Task: estimate the SCC-DFTB (tight binding) result for open-framework silicon (Si24).
Answer: volume of the conventional unit cell (24 atoms) 527.7 Å³

Task: estimate the r²SCAN+rVV10 result for Ga3Te in R-3m, no. 166.
Answer: volume of the unit cell (hexagonal axes) 264.4 Å³, number of formula units Z 3 and volume per atom 22.03 Å³

Q: What does GGA-PBEsol give for Cs2O8IBr in I-4m2, no. 119?
A: The conventional cell volume is 506.3 Å³, the number of formula units Z is 2 and the volume per atom is 21.09 Å³.

Task: estimate the GFN1-xTB (tight binding) result for 2H-WSSe in P6_3mc, no. 186.
Answer: unit-cell volume 106.6 Å³ and number of atoms in the cell 6

Q: What does RPBE give for TiHfSi2O8 in Immm, no. 71?
A: The unit cell volume is 241.8 Å³, the number of formula units Z is 2 and the volume per atom is 10.07 Å³.

Task: estimate the r²SCAN result for Nb3KRb2O9 in P3m1, no. 156.
Answer: volume of the conventional unit cell (15 atoms) 202.1 Å³

Q: What does rigid-ion Morse (force field) give for Ti2ZrSrO7 in C2, no. 5?
A: The unit cell volume (Z = 2) is 327.9 Å³.

Task: estimate the r²SCAN result for Sn2Sc4Ge in I-42d, no. 122.
Answer: unit cell volume 633.9 Å³, number of formula units Z 4 and volume per atom 22.64 Å³

Q: What does r²SCAN+rVV10 give for Li11Hg4Sn4SbTe20 in I-4?
A: The conventional cell volume (80 atoms) is 2567 Å³.

Q: What does SOGGA give for CoNiAg2 in P-6m2?
A: The unit cell volume is 108.2 Å³ and the number of atoms in the cell is 8.

Q: What does r²SCAN give for TiCaN2 in P4/nmm, no. 129?
A: The cell volume V is 107.5 Å³ and the number of formula units Z is 2.

Q: What does WC give for MgHf in P-6m2, no. 187?
A: The unit cell volume is 42.59 Å³ and the number of atoms in the cell is 2.

Q: What does r²SCAN give for VAgN2 in I-42d, no. 122?
A: The unit cell volume is 205.8 Å³ and the number of formula units Z is 4.

Q: What does PET-OMAD-S (machine-learned potential) give for AuInSe2 in P3m1?
A: The unit cell volume (4 atoms) is 109.5 Å³ and the volume per atom is 27.38 Å³.

Task: estimate the BEEF-vdW result for GaIn3As3Sb in Pmm2, no. 25.
Answer: cell volume 242.2 Å³ and number of formula units Z 1

Task: estimate the LDA result for CuAuAgPSe4 in I-4, no. 82.
Answer: cell volume 351.9 Å³ and number of formula units Z 2